Calculated properties

RuPt2RhAl2 in #115 by r²SCAN+SOC → volume 17 Å³ per atom
AgRhSnS4 in #74 by r²SCAN → volume 20 Å³ per atom
B20 chromium monogermanide in #198 by r²SCAN (remark: doubtful) → volume 14 Å³ per atom
Sr2AuSb in #225 by r²SCAN+rVV10 → volume 30 Å³ per atom